- Pd3Cu12Si4 (space group I-43d): DFT-r2SCAN spin polarisation of the current, negative for the minority spin 0.00 %, lowest plasma frequency of any direction 2.50 eV, highest plasma frequency of any direction 2.50 eV, resistivity times mean free path 27.0 10⁻¹⁶ Ω m², resistivity times mean free path, along the best axis 27.0 10⁻¹⁶ Ω m², resistivity times mean free path, along the worst axis 27.0 10⁻¹⁶ Ω m²
- GaSr2GeO6 (space group Fm-3m, cubic): r2SCAN+rVV10 spin polarisation of the current, negative for the minority spin -96 %, root-mean-square Fermi velocity 2.44 10⁵ m/s, lowest plasma frequency of any direction 2.16 eV, resistivity times mean free path 27.7 10⁻¹⁶ Ω m², resistivity times mean free path, along the best axis 27.7 10⁻¹⁶ Ω m², resistivity times mean free path, along the worst axis 27.7 10⁻¹⁶ Ω m²
- Al6NiLa (space group P4/mmm, tetragonal): DFT-r2SCAN spin polarisation of the current, negative for the minority spin 0.00 %, lowest plasma frequency of any direction 3.55 eV, highest plasma frequency of any direction 4.50 eV, resistivity times mean free path 23.2 10⁻¹⁶ Ω m², resistivity times mean free path, along the best axis 21.4 10⁻¹⁶ Ω m², resistivity times mean free path, along the worst axis 27.9 10⁻¹⁶ Ω m²
- Zn2Ag4Y (space group I4/mmm, tetragonal): DFT-r2SCAN spin polarisation of the current, negative for the minority spin 0.00 %, lowest plasma frequency of any direction 5.17 eV, highest plasma frequency of any direction 5.45 eV, resistivity times mean free path 12.2 10⁻¹⁶ Ω m², resistivity times mean free path, along the best axis 11.7 10⁻¹⁶ Ω m², resistivity times mean free path, along the worst axis 13.3 10⁻¹⁶ Ω m²
- Bi2O3F (space group Amm2, orthorhombic): r2SCAN+rVV10 spin polarisation of the current, negative for the minority spin 0.00 %, root-mean-square Fermi velocity 3.83 10⁵ m/s, lowest plasma frequency of any direction 2.18 eV, resistivity times mean free path 33.7 10⁻¹⁶ Ω m², resistivity times mean free path, along the best axis 28.9 10⁻¹⁶ Ω m², resistivity times mean free path, along the worst axis 43.0 10⁻¹⁶ Ω m²
- Ho14Ni3Ga3 (space group P42/nmc): DFT-r2SCAN spin polarisation of the current, negative for the minority spin 0.00 %
- LiSn4 (space group P-6m2): DFT-r2SCAN spin polarisation of the current, negative for the minority spin 0.00 %, lowest plasma frequency of any direction 6.85 eV, highest plasma frequency of any direction 9.13 eV, resistivity times mean free path 8.7 10⁻¹⁶ Ω m², resistivity times mean free path, along the best axis 7.7 10⁻¹⁶ Ω m², resistivity times mean free path, along the worst axis 11.8 10⁻¹⁶ Ω m²
- Sb3Te2 (space group R-3m, rhombohedral): r2SCAN+rVV10 spin polarisation of the current, negative for the minority spin 0.00 %, root-mean-square Fermi velocity 8.51 10⁵ m/s, lowest plasma frequency of any direction 6.50 eV, resistivity times mean free path 10.7 10⁻¹⁶ Ω m², resistivity times mean free path, along the best axis 10.0 10⁻¹⁶ Ω m², resistivity times mean free path, along the worst axis 11.1 10⁻¹⁶ Ω m²
- Co3TaSc2 (space group Cmmm, orthorhombic): r2SCAN+rVV10 spin polarisation of the current, negative for the minority spin 60 %, root-mean-square Fermi velocity 4.86 10⁵ m/s, lowest plasma frequency of any direction 2.85 eV, resistivity times mean free path 18.8 10⁻¹⁶ Ω m², resistivity times mean free path, along the best axis 14.7 10⁻¹⁶ Ω m², resistivity times mean free path, along the worst axis 28.4 10⁻¹⁶ Ω m²